First-principles data

| Formula | Symmetry | System | Functional | Magnetic moment per atom [μB/atom] |
|---|---|---|---|---|
| Li3Ru17 | P-6m2 | - | DFT-r2SCAN | 0.00 |
| Fe₄O₅ | Cmcm | - | r²SCAN+U | 0.00 |
| Hf₂Rh₃Sn₂ | R3m | - | DFT-r2SCAN | 0.14 |
| CrMnPt₆ | P4/mmm | (110) plane strained biaxially by +2% | PBEsol+SOC | 0.85 |
| MgGa₂SiO₆ | Aem2 | - | DFT-r2SCAN | 0.00 |
| TlCoMnCl₆ | P1 | - | r²SCAN+U+rVV10 | 0.11 |
| PtGaSi | R3̄m | - | DFT-r2SCAN | 0.00 |
| Rh4NiCu5 | P3m1 | -0.5% biaxial strain in the (0001) plane | DFT-r2SCAN | 0.15 |